First-principles data

Task: estimate the GGA-PBE result for MgO₆P₂ (I-42m, no. 121).
Answer: magnetic moment 0.00 μB/formula unit

Task: estimate the r²SCAN+U result for Ba2FeTaO6 (P4/mmm).
Answer: magnetic moment per formula unit 0.00 μB

Task: estimate the GGA-PBEsol result for AuCuPdTi (I-4m2, no. 119).
Answer: total spin moment per formula unit 0.45 μB

Task: estimate the r²SCAN+U result for CdMn₂O₃ (Imm2, no. 44).
Answer: magnetic moment per formula unit 0.00 μB

Task: estimate the LDA+U result for AgCuAsO4 (I-4) (remark: other calculations of this phase find no net moment).
Answer: total magnetic moment 1.00 μB/formula unit

Q: What does r²SCAN give for BGe₂IrOs₂Sc₃ (Amm2, no. 38)?
A: The magnetic moment is 0.00 μB/formula unit.

Task: estimate the r²SCAN result for Cr₄MgS₈ (R3m, no. 160).
Answer: net magnetic moment 9.99 μB per formula unit

Task: estimate the r²SCAN+U+rVV10 result for Fe₂MgO₄ (R-3m, no. 166).
Answer: net moment per formula unit 0.00 μB

Q: What does SCAN give for Ba₄O₁₀Ru₃ (Cmce, no. 64) (remark: in its own antiferromagnetic order)?
A: The total magnetic moment per formula unit is 0.00 μB.

Q: What does r²SCAN give for Ca₃FeRuSe₈ (R3m, no. 160) (remark: another spin order may be lower)?
A: The magnetic moment is 3.81 μB/formula unit.

Task: estimate the r²SCAN result for TiCo2Al2 (R3m) (remark: another spin order may be lower).
Answer: net magnetic moment 1.89 μB/formula unit

Q: What does r²SCAN+rVV10 give for tetragonal InTe₂Tl?
A: The magnetic moment is 0.00 μB/formula unit.

Task: estimate the r²SCAN result for Ge₂NiSr (Cmcm, no. 63).
Answer: magnetic moment 0.00 μB/formula unit

Task: estimate the r²SCAN+rVV10 result for Bi₂IO₄Y (P4/mmm, no. 123).
Answer: magnetic moment 0.00 μB per formula unit

Q: What does r²SCAN give for CaMg₂N₂ (P-3m1, no. 164)?
A: The total magnetic moment is 0.00 μB/formula unit.

Task: estimate the r²SCAN result for Ba₂IrNbO₆ (P4/mmm, no. 123).
Answer: total magnetic moment per formula unit 0.00 μB

Q: What does r²SCAN+D3 give for huntite-type B₄Fe₃GdO₁₂ (remark: in its own antiferromagnetic order)?
A: The net magnetic moment is 0.00 μB per formula unit.

Task: estimate the r²SCAN+rVV10 result for AcKPoTe (P-6m2, no. 187).
Answer: total spin moment 0.00 μB per formula unit

Task: estimate the GGA-PBE result for F₆SiSr (P4/mnc, no. 128).
Answer: total spin moment per formula unit 0.00 μB

Task: estimate the r²SCAN result for Cd₁₆Hg₁₅O₁₆Se₁₆W (P1, no. 1) (remark: the magnetic order is undecided).
Answer: total magnetic moment per formula unit 1.95 μB

Q: What does r²SCAN give for CsN₆TaW₂ (I4₁/amd, no. 141)?
A: The magnetic moment is 0.00 μB/formula unit.

Task: estimate the r²SCAN result for F₇NaSb₂ (C2, no. 5).
Answer: magnetic moment per formula unit 0.00 μB

Q: What does GGA-PBE give for TiMoPt4 (F-43m) (remark: another spin order may be lower)?
A: The total magnetic moment is 1.43 μB/formula unit.

Q: What does r²SCAN give for OSc₆Zr₂ (P-3m1, no. 164)?
A: The net magnetic moment is 0.00 μB per formula unit.